formula; symmetry; system; method; remark; result
TiPdPb; F-43m; -; r2SCAN shifted to the HSE06 gap; -; "refractive index at long wavelengths 4.74; electronic permittivity 22.5; refractive index at 589 nm 5.27; onset of direct absorption at 1 per μm 1.49 eV; calculated onset above band gap 0.90 eV; onset of direct absorption at 10 per μm 1.51 eV"
La2O3 glass; -; Pt_La, avg. over sites; HSE; "this method missed its lab check; a learned potential made the glass"; "vertical level above valence band (charge -3 to -2) 1.13 eV; vertical level below conduction band (charge -3 to -2) 3.61 eV"